Cr3La in P4/nmm | r²SCAN | formation energy per atom 0.05 eV/atom
PtCoIr2Si2 in P3m1 | optB88-vdW (remark: doubtful: it includes the strain energy of another functional's geometry) | formation energy per atom -0.31 eV/atom
Ag6Si2O7 in C2/m | r²SCAN | formation energy per atom -1.28 eV/atom
ordered In0.5Ga0.5Y2P3 in Cm | AM05 (remark: doubtful: it includes the strain energy of another functional's geometry) | formation energy per atom -0.83 eV/atom
UIn2N4 in Fd-3m | r²SCAN | formation energy per atom -0.26 eV/atom
NiCs3O3 in Pbca | r2SCAN+U | formation energy per atom -1.24 eV/atom
AuAg3S2 in R-3m | r²SCAN | formation energy per atom -0.11 eV/atom
TlNpI6 in C2/m | r2SCAN+rVV10 | formation energy per atom -0.79 eV/atom
TiSc4Mg3 in P4/mmm | PET-OMat-S (machine-learned potential) | formation energy per atom 0.00 eV/atom
D022 Al3Ta in I4/mmm | rSCAN | formation energy per atom -0.37 eV/atom [observed: formation enthalpy = -95.3 kJ/mol (298 K, Knudsen effusion mass spectrometry)]
KHCl2 in I4/mcm | r2SCAN+rVV10 | formation energy per atom -1.50 eV/atom
SrAs2O6 in P-31m | r²SCAN | formation energy per atom -1.93 eV/atom
CaHgF5 in C2/c | r²SCAN | formation energy per atom -2.46 eV/atom
BiCuBa in P63/mmc | r2SCAN+rVV10 | formation energy per atom -0.68 eV/atom
TiPd8Al2 in Immm | r²SCAN | formation energy per atom -0.66 eV/atom
NiCo7Si16 in Fm-3m | r²SCAN | formation energy per atom -0.41 eV/atom
LiAu9 in Pmmm | r²SCAN | formation energy per atom -0.12 eV/atom
Zr3Te2S2Se2 in Cm | LDA | formation energy per atom -1.36 eV/atom
Y4CdGa3 in Imm2 | r²SCAN | formation energy per atom -0.64 eV/atom
BiAl5P4 in I-4 | r2SCAN+rVV10 | formation energy per atom -0.53 eV/atom
CmBr3·6H2O in P2/c | r2SCAN+rVV10 | formation energy per atom -1.29 eV/atom
CsPuSnCl6 in C2 | r2SCAN+rVV10 | formation energy per atom -2.00 eV/atom
Tl4Sr9H in I4/m | r²SCAN | formation energy per atom -0.41 eV/atom
SiGeC3 in Cm | vdW-DF3-opt2 (remark: doubtful: it includes the strain energy of another functional's geometry) | formation energy per atom 0.76 eV/atom